Q: What does RPBE give for the (0 0 1) orthorhombic La2Pd2Al surface (Immm, orthorhombic)?
A: The ΔE_ads of undissociated N2 at the RPBE level is -0.37 eV.